Simulation summary

DFT-PBEsol run on CaNi2Si2 in I4/mmm finished: formation energy = -0.7 eV per atom
r2SCAN+D4 run on BiAl2Te2 in P-3m1 finished: formation energy = -0.3 eV per atom
r2SCAN+rVV10 run on KSO3Cl in P2_1/m finished: formation energy = -1.6 eV per atom
DFT (r2SCAN) run on AgC4N3 in R-3c finished: formation energy = 0.5 eV per atom
r2SCAN+rVV10 run on VAgOF5 in Imm2 finished: formation energy = -2.3 eV per atom
r2SCAN+rVV10 run on Li7NBr4 in Imm2 finished: formation energy = -1.3 eV per atom
DFT (r2SCAN) run on Ag2SrGeS4 in I222 finished: formation energy = -0.9 eV per atom
DFT (r2SCAN) run on Hf2Y2O7 in Cm finished: formation energy = -3.8 eV per atom
DFT-PBE run on Ba2YInS5 in Cmc21 finished: formation energy = -1.8 eV per atom
r2SCAN+rVV10 run on GeO2 in I-42d finished: formation energy = -1.8 eV per atom; vs measured: GeO2 (phase not stated): formation enthalpy -580 kJ/mol (298 K)
DFT (r2SCAN) run on ThLi2N2 in P-3m1 finished: formation energy = -1.2 eV per atom
r2SCAN+rVV10 run on Ba2SbBSe5 in P-1 finished: formation energy = -1.2 eV per atom
DFT-PBEsol run on AlGa2InP4 in Amm2 finished: formation energy = -0.4 eV per atom
DFT (r2SCAN) run on RhScH3 in Cmcm finished: formation energy = -0.6 eV per atom
DFT-PBEsol run on Sc2BGe2 in I4/mmm finished: formation energy = -0.1 eV per atom
r2SCAN+D3(BJ)-ATM run on TiHfCN in P3m1 finished: formation energy = -0.9 eV per atom
DFT (r2SCAN) run on CoFe2B in I-4 finished: formation energy = -0.1 eV per atom
DFT (r2SCAN) run on Sr2H6BI in R3m finished: formation energy = -0.7 eV per atom
DFT (r2SCAN) run on Mn3NaO6 in P1 finished: formation energy = -2.0 eV per atom
DFT (r2SCAN) run on Ba3Bi3CrO3 in P63/mmc finished: formation energy = -1.9 eV per atom
DFT (r2SCAN) run on SnYb2GdN in P4/mmm finished: formation energy = -1.2 eV per atom
DFT (r2SCAN) run on Zn2MgS3 in Imm2 finished: formation energy = -1.2 eV per atom
DFT (r2SCAN) run on Tc2ZnS4 in I-4m2 finished: formation energy = -0.6 eV per atom
r2SCAN+rVV10 run on Rb3I2Br in Immm finished: formation energy = -1.8 eV per atom